DFT (r2SCAN) predicts that La$_9$Ni$_2$Te$_8$ (R$\bar{3}$m) has a net magnetic moment of 0.00 μB/formula unit. rev-vdW-DF2 gives NiCoS$_2$ (P$\bar{4}$m2) a total spin moment of 0.00 μB per formula unit. DFT-PBE predicts that CrNiAl (Amm2) has a net magnetic moment of 0.1 μB per formula unit. DFT-PBEsol predicts that Hf$_2$MnFeIr$_2$Al$_2$ (P$\bar{4}$m2) has a total spin moment per formula unit of 0.93 μB.